MgCd₃SeTe₃ in Pmm2, +2% [010] uniaxial strain, lateral dimensions fixed by r2SCAN -> calculated lowest direct band-gap energy E_dir 1.311 eV
C₆H₆N₂O₂Te in P1̄, pressure: 1 GPa by r2SCAN+D3(BJ) -> m_e* 2.03 m0